Cu₄ZrS₄ [I-42m]; DFT-PBEsol (remark: doubtful); conduction-band effective mass: 0.52 m_e
ordered In₀.₇₅Ga₀.₂₅P [Amm2], +1.5% (001) biaxial strain; DFT-r2SCAN; conduction-band effective mass: 0.09 m_e
C₁₀H₄Br₄N₂ [Cc], at a pressure of 6 GPa; r²SCAN+D3(BJ); conduction-band effective mass: 2.06 m_e
Sr₂P₂O₂S₃ [C2/m]; PBEsol+D3(BJ) (remark: doubtful); conduction-band effective mass: 0.35 m_e
Cs₂CaZn₂S₄ [C2/m], under uniaxial strain of +1% in the [010] direction; DFT-HSE06; conduction-band effective mass: 0.29 m_e
ordered BaS₀.₂₅Se₀.₇₅ [R-3m]; DFT-r2SCAN; conduction-band effective mass: 0.43 m_e
ScTaPt₂Sn₂ [Pmn2₁]; DFT-r2SCAN; conduction-band effective mass: 0.95 m_e
C₃₀H₃₆Br₂N₂O₄ [P-1], at a pressure of 0.5 GPa; optB88-vdW; conduction-band effective mass: 3.78 m_e
HgWCl₄ [P-1]; r²SCAN+U+rVV10; conduction-band effective mass: 3.50 m_e
CuAl₃As₂Se₂ [P-4m2]; DFT-PBEsol; conduction-band effective mass: 0.12 m_e
Ba3V2O3S4 [P63]; DFT-r2SCAN; conduction-band effective mass: 5.00 m_e
ordered Cd₀.₂Zn₀.₈Se₀.₆Te₀.₄ [Imm2]; MVS; conduction-band effective mass: 0.18 m_e
KCuPdS₅ [P2₁/m]; DFT-r2SCAN; conduction-band effective mass: 2.00 m_e
LaPaN₂Te [I4mm]; DFT-r2SCAN; conduction-band effective mass: 1.50 m_e
Sr₂YMnO₅ [Cmc2₁]; r²SCAN+U; conduction-band effective mass: 3.40 m_e
CsRaSiO₃(OH) [P2₁]; DFT-r2SCAN; conduction-band effective mass: 0.42 m_e